GFN1-xTB (tight binding) run on Nb (niobium metal) (space group Fddd), biaxially strained by +1.5% in the (010) plane finished: strain energy = 1.770 meV atom⁻¹, average in-plane stress (tensile positive) = 0.917 GPa
r2SCAN run on BiAl(PO4)2 (space group C2/m) finished: effective electron mass in the c direction = 1.0 m_0, electron mass parallel to the b-axis = 1.5 m_0, effective electron mass along a* = 3.5 m_0
HSE06 run on NbN (space group I41md), +2.4% biaxial strain in the (001) plane, other dimensions held finished: theoretical band-gap energy = 0.90 eV; vs experiment: unstrained NbN (δ, cubic, Fm-3m): band gap = 0 eV (a metal, no gap)
r²SCAN+rVV10 with HSE06 band edges run on monoclinic HfSe3(001)/cubic PoO2(110) finished: VBO (film relative to the substrate) = -0.01 eV
r²SCAN+rVV10 run on (10-14) PbSnTe2 surface (space group R-3m) (remark: about 0.5 eV less on a face of like energy) finished: semilocal electron affinity χ = E_vac − E_C = 3.85 eV, depth of the valence band maximum below the vacuum level in semilocal DFT = 4.37 eV
r²SCAN+rVV10 run on Cs2K3NiAs2 (space group P6_3/mmc) finished: cell volume per atom = 35.8 Å³/atom
PBEsol run on MgZn5STe5 (space group Pm) finished: enthalpy of formation = -0.52 eV/atom
r2SCAN run on TaNb3C2As2 (space group P3m1) finished: small-sphere absorption in water over the 400–700 nm range = 14 μm²/μm³, small-sphere absorption in water over the 700–1350 nm range = 4.8 μm²/μm³